DFT (r2SCAN) gives TiVNi6 in P-6m2 an energy above hull of 20 meV/atom, a cohesive energy of 4.98 eV/atom, a states at Fermi level of 0.48 per eV per atom, an unenhanced Sommerfeld coefficient of 9.12 mJ/(mol K²) and a density of 8.40 g/cm³. DFT (r2SCAN) gives AgMgPO4 in I-4 a vibrational entropy (50 K) of 19.6 J/(mol K), a vibrational entropy (100 K) of 51.1 J/(mol K), a vibrational entropy (200 K) of 105.0 J/(mol K), a vibrational entropy (298 K) of 148.4 J/(mol K), a vibrational entropy (600 K) of 245.7 J/(mol K) and a vibrational entropy (1000 K) of 327.6 J/(mol K). r2SCAN+rVV10 predicts that La4Pt2I3 in P-3m1 has an energy above hull of 13 meV/atom, a cohesive energy of 5.15 eV/atom, a states at Fermi level of 0.73 per eV per atom, an unenhanced Sommerfeld coefficient of 15.48 mJ/(mol K²), a density of 7.19 g/cm³ and a formation energy with spin-orbit coupling of -1.410 eV/atom. DFT (r2SCAN) gives HfFeSb in F-43m an energy above hull of 82 meV/atom, a cohesive energy of 4.86 eV/atom, a states at Fermi level of 0.39 per eV per atom, an unenhanced Sommerfeld coefficient of 2.76 mJ/(mol K²), a density of 10.3 g/cm³ and a formation energy with spin-orbit coupling of -0.331 eV/atom. DFT (r2SCAN) gives In2IrO6 in Pnnm an isochoric heat capacity (50 K) of 30.6 J/(mol K), an isochoric heat capacity (100 K) of 74.7 J/(mol K), an isochoric heat capacity (200 K) of 136.8 J/(mol K), an isochoric heat capacity (298 K) of 171.9 J/(mol K), an isochoric heat capacity (600 K) of 207.9 J/(mol K) and an isochoric heat capacity (1000 K) of 217.8 J/(mol K). r2SCAN+rVV10 predicts that Ba4O3 in P-43m has a vibrational entropy (50 K) of 47.6 J/(mol K), a vibrational entropy (100 K) of 110.6 J/(mol K), a vibrational entropy (200 K) of 203.0 J/(mol K), a vibrational entropy (298 K) of 266.0 J/(mol K), a vibrational entropy (600 K) of 383.6 J/(mol K) and a vibrational entropy (1000 K) of 471.8 J/(mol K). DFT (r2SCAN) predicts that Nb4W3Mo4 in C2/m has an energy above hull of 41 meV/atom, a cohesive energy of 6.63 eV/atom, a states at Fermi level of 0.46 per eV per atom, an unenhanced Sommerfeld coefficient of 11.9 mJ/(mol K²), a density of 12 g/cm³ and a formation energy with spin-orbit coupling of -0.067 eV/atom. DFT (r2SCAN) gives IrPtZn4Si2 in P-6m2 an energy above hull of 34 meV/atom, a cohesive energy of 3.92 eV/atom, a states at Fermi level of 0.14 per eV per atom, an unenhanced Sommerfeld coefficient of 2.64 mJ/(mol K²), a density of 9.87 g/cm³ and a formation energy with spin-orbit coupling of -0.412 eV/atom. r2SCAN, harmonic gives La2ON in R-3m a ratio of the lowest phonon gap's upper edge to its lower (1 if there is no gap) by r2SCAN of 1.23, a zero-point energy by r2SCAN of 38.5 meV per atom and a vibrational entropy at 298 K by r2SCAN of 116.4 J/(mol K). DFT (r2SCAN) predicts that amorphous W59Cu29Al12 (remark: a learned potential made the glass; some cells are partly ordered) has a vibrational entropy at 300 K of 4.21 k_B per atom and a zero-point energy of 30.5 meV/atom. PBEsol+DMFT predicts that Co5PtCu6 in P-62m has an electronic heat capacity coefficient γ of 214.2 mJ/(mol K²). PBEsol+DMFT gives CoPtPdNi in I-4m2 an electronic heat capacity coefficient γ of 119.72 mJ/(mol K²). r2SCAN+U gives Ba2YMoO6 in P-1 an isochoric heat capacity (50 K) of 51 J/(mol K), an isochoric heat capacity (100 K) of 113 J/(mol K), an isochoric heat capacity (200 K) of 179 J/(mol K), an isochoric heat capacity (298 K) of 208 J/(mol K), an isochoric heat capacity (600 K) of 237 J/(mol K) and an isochoric heat capacity (1000 K) of 245 J/(mol K). DFT (r2SCAN) predicts that Zr4RhSi in P4/mcc has an energy above hull of 43 meV/atom, a cohesive energy of 6.14 eV/atom, a states at Fermi level of 0.89 per eV per atom, an unenhanced Sommerfeld coefficient of 12.60 mJ/(mol K²) and a density of 6.99 g/cm³. PBEsol+DMFT predicts that a film, in (110) orientation, of ordered MgZr0.5Ti0.5 (about 8 Å thick, with Zn for the outermost Mg) has an electronic heat capacity coefficient γ of 3.930 mJ/(mol K²). hybrid HSE06, quasi-harmonic to first order, at constant pressure, with the electrons' part, if any predicts that PrEu2TaO6 in P21/c has a heat capacity at constant pressure at 300 K by HSE06 of 210 J/(mol K).